Simulation summary

- CsIrF6 (space group R-3m): MN15-L (remark: another spin order may be lower) total spin moment per formula unit 2.0 μB
- RuSnTe (space group Pmn2₁): r²SCAN net moment 0.00 μB/formula unit
- Si₃TeO₉ (space group P6₃/m): r²SCAN net magnetic moment 0.00 μB per formula unit
- Pd5AgSe (space group P4/mmm): r²SCAN+rVV10 total magnetic moment 0.00 μB per formula unit
- VSeS (space group R3̄m): MS-B86bl magnetic moment per formula unit 0.89 μB
- Pt₆GdNaB₂ (space group P6/mmm): r²SCAN total spin moment 0.00 μB/formula unit
- Ag₂Ni₃Mn₃FePtAs₂O₂₄P₄ (space group P1): r²SCAN+U magnetic moment per formula unit 0.00 μB
- TaBa₃Li₂O₆ (space group P3̄m1): r²SCAN magnetic moment 0.83 μB per formula unit
- ReGeAs (space group P2₁/m): r²SCAN total spin moment 0.00 μB/formula unit
- Mg3Au2Sn3 (space group Imm2): r²SCAN total spin moment 0.00 μB/formula unit
- Pd₉FeTa₂ (space group P4/mmm): r²SCAN magnetic moment 0.00 μB/formula unit
- Hg₂Ti (space group P6/mmm): r²SCAN+D4 magnetic moment 0.00 μB/formula unit